- monoclinic AgCd₂GaTe₄ (Cm, No. 8): HSE06 hybrid DFT least vertical distance from the electrons' band to the next, near its edge, in HSE06, up to 5 eV 1.28 eV